Calculated properties

[r²SCAN+rVV10] HfCu2Te3 (space group C2/m), temperature: 300: maximum directional lattice thermal conductivity at 300 K from the Boltzmann transport equation with r2SCAN = 3.96 W/(m K), r2SCAN-BTE orientationally averaged lattice thermal conductivity at 300 K in the isotopically pure limit = 2.81 W/(m K), relative weight of four-phonon processes in the scattering of heat-conducting phonons at 300 K (r2SCAN Boltzmann transport) = 6.5 %, phonon MFP at 50% of cumulative κL at 300 K from the Boltzmann transport equation with r2SCAN = 61.5 nm, r2SCAN phonon thermal conductivity in the a direction at 300 K from Boltzmann transport theory = 2.37 W/(m K), lattice contribution to the thermal conductivity along b at 300 K (Boltzmann transport, r2SCAN meta-GGA) = 3.96 W/(m K)
[DFT-r2SCAN] SnHgK2Se4 (space group I-42m): maximum directional lattice thermal conductivity at 300 K from the Boltzmann transport equation with r2SCAN = 1.16 W/(m K)
[r²SCAN+rVV10] Zn2Cd3Hg3S8 (space group R3m), temperature: 300: maximum directional lattice thermal conductivity at 300 K from the Boltzmann transport equation with r2SCAN = 1.14 W/(m K), r2SCAN-BTE orientationally averaged lattice thermal conductivity at 300 K in the isotopically pure limit = 1.14 W/(m K), 4ph share of heat-carrying phonon scattering at T = 300 K in vdW-corrected r2SCAN = 31 %, phonon MFP at 50% of cumulative κL at 300 K from the Boltzmann transport equation with r2SCAN = 8.6 nm, r2SCAN phonon thermal conductivity in the a direction at 300 K from Boltzmann transport theory = 1.14 W/(m K), lattice contribution to the thermal conductivity along b at 300 K (Boltzmann transport, r2SCAN meta-GGA) = 1.14 W/(m K)
[DFT-r2SCAN] SrCa3Sn4O12 (space group Pm): maximum directional lattice thermal conductivity at 300 K from the Boltzmann transport equation with r2SCAN = 5.18 W/(m K)
[DFT-r2SCAN] MgBi2O6 (space group Pbcn), temperature: 300, grain: 50: maximum directional lattice thermal conductivity at 300 K from the Boltzmann transport equation with r2SCAN = 11.77 W/(m K), r2SCAN-BTE orientationally averaged lattice thermal conductivity at 300 K in the isotopically pure limit = 10.11 W/(m K), relative weight of four-phonon processes in the scattering of heat-conducting phonons at 300 K (r2SCAN Boltzmann transport) = 3.1 %, phonon MFP at 50% of cumulative κL at 300 K from the Boltzmann transport equation with r2SCAN = 93.2 nm, r2SCAN phonon thermal conductivity in the a direction at 300 K from Boltzmann transport theory = 10.98 W/(m K), lattice contribution to the thermal conductivity along b at 300 K (Boltzmann transport, r2SCAN meta-GGA) = 7.38 W/(m K)
[r²SCAN+rVV10] ZnMg2S3 (space group Cmc21), temperature: 300: maximum directional lattice thermal conductivity at 300 K from the Boltzmann transport equation with r2SCAN = 15.59 W/(m K), r2SCAN-BTE orientationally averaged lattice thermal conductivity at 300 K in the isotopically pure limit = 14.41 W/(m K), relative weight of four-phonon processes in the scattering of heat-conducting phonons at 300 K (r2SCAN Boltzmann transport) = 9.8 %, phonon MFP at 50% of cumulative κL at 300 K from the Boltzmann transport equation with r2SCAN = 97.2 nm, r2SCAN phonon thermal conductivity in the a direction at 300 K from Boltzmann transport theory = 12.45 W/(m K), lattice contribution to the thermal conductivity along b at 300 K (Boltzmann transport, r2SCAN meta-GGA) = 13.46 W/(m K)
[DFT-r2SCAN] rutile-type ZnF2, temperature: 300: maximum directional lattice thermal conductivity at 300 K from the Boltzmann transport equation with r2SCAN = 9.19 W/(m K), r2SCAN-BTE orientationally averaged lattice thermal conductivity at 300 K in the isotopically pure limit = 7.79 W/(m K), relative weight of four-phonon processes in the scattering of heat-conducting phonons at 300 K (r2SCAN Boltzmann transport) = 13.0 %, phonon MFP at 50% of cumulative κL at 300 K from the Boltzmann transport equation with r2SCAN = 11.8 nm, r2SCAN phonon thermal conductivity in the a direction at 300 K from Boltzmann transport theory = 6.96 W/(m K), lattice contribution to the thermal conductivity along b at 300 K (Boltzmann transport, r2SCAN meta-GGA) = 6.96 W/(m K)
[DFT-r2SCAN] Ge2SiO6 (space group P42/mnm), temperature: 300: maximum directional lattice thermal conductivity at 300 K from the Boltzmann transport equation with r2SCAN = 42.39 W/(m K), r2SCAN-BTE orientationally averaged lattice thermal conductivity at 300 K in the isotopically pure limit = 38.09 W/(m K), relative weight of four-phonon processes in the scattering of heat-conducting phonons at 300 K (r2SCAN Boltzmann transport) = 2.0 %, phonon MFP at 50% of cumulative κL at 300 K from the Boltzmann transport equation with r2SCAN = 88.8 nm, r2SCAN phonon thermal conductivity in the a direction at 300 K from Boltzmann transport theory = 33.33 W/(m K), lattice contribution to the thermal conductivity along b at 300 K (Boltzmann transport, r2SCAN meta-GGA) = 33.33 W/(m K)
[DFT-r2SCAN] SnCa3Se4 (space group R-3m), temperature: 300: maximum directional lattice thermal conductivity at 300 K from the Boltzmann transport equation with r2SCAN = 1.71 W/(m K), r2SCAN-BTE orientationally averaged lattice thermal conductivity at 300 K in the isotopically pure limit = 1.62 W/(m K), relative weight of four-phonon processes in the scattering of heat-conducting phonons at 300 K (r2SCAN Boltzmann transport) = 20.2 %, phonon MFP at 50% of cumulative κL at 300 K from the Boltzmann transport equation with r2SCAN = 5.0 nm, r2SCAN phonon thermal conductivity in the a direction at 300 K from Boltzmann transport theory = 1.71 W/(m K), lattice contribution to the thermal conductivity along b at 300 K (Boltzmann transport, r2SCAN meta-GGA) = 1.71 W/(m K)
[r²SCAN+rVV10] Cd4SeS3 (space group Pmn21): maximum directional lattice thermal conductivity at 300 K from the Boltzmann transport equation with r2SCAN = 5.97 W/(m K)
[DFT-r2SCAN] zeta-Nb2O5: maximum directional lattice thermal conductivity at 300 K from the Boltzmann transport equation with r2SCAN = 8.22 W/(m K)
[DFT-r2SCAN] Zn3BeSe4 (space group R3m), temperature: 300: maximum directional lattice thermal conductivity at 300 K from the Boltzmann transport equation with r2SCAN = 16.00 W/(m K), r2SCAN-BTE orientationally averaged lattice thermal conductivity at 300 K in the isotopically pure limit = 16.03 W/(m K), relative weight of four-phonon processes in the scattering of heat-conducting phonons at 300 K (r2SCAN Boltzmann transport) = 13.2 %, phonon MFP at 50% of cumulative κL at 300 K from the Boltzmann transport equation with r2SCAN = 188.0 nm, r2SCAN phonon thermal conductivity in the a direction at 300 K from Boltzmann transport theory = 16.00 W/(m K), lattice contribution to the thermal conductivity along b at 300 K (Boltzmann transport, r2SCAN meta-GGA) = 16.00 W/(m K)